* tetragonal MgCaS2 (#123): PBEsol+SOC unit cell volume (4 atoms) 80.44 Å³
* cubic ZrO2: MACE-MPA-0 (machine-learned potential) unit cell volume 137.2 Å³, number of atoms in the cell 12, volume per atom 11.44 Å³
* trigonal BiTeI (#156): vdW-DF-cx unit cell volume (Z = 1) 111.8 Å³
* orthorhombic MnInO5As (#58): r²SCAN+U+rVV10 unit cell volume (Z = 4) 471.0 Å³
* K2Nb4O11 (P1): r2SCAN meta-GGA unit cell volume 214.7 Å³, number of formula units Z 1
* monoclinic Pt3TeS5 (#8): r²SCAN+D3(BJ) unit cell volume (Z = 2) 355.6 Å³, volume per atom 19.76 Å³
* orthorhombic Cd4N2Se (#63): PET-OMat-S (machine-learned potential) unit cell volume 497.9 Å³, number of atoms in the cell 28
* orthorhombic W4V8Zr4CN7 (#42): GGA-PBEsol unit cell volume (Z = 4) 1121 Å³
* orthorhombic Nb2Zr2CN3 (#44): GGA-PBEsol unit cell volume (16 atoms) 187.8 Å³
* tetragonal Pd6MnAl (#123): r2SCAN meta-GGA unit cell volume 117.4 Å³, number of formula units Z 1
* monoclinic GaBr3 (#14): BEEF-vdW unit cell volume (16 atoms) 619.8 Å³
* CsLiCl2 (P4/nmm): PET-OMAD-S (machine-learned potential) unit cell volume 219.2 Å³, number of formula units Z 2, volume per atom 27.40 Å³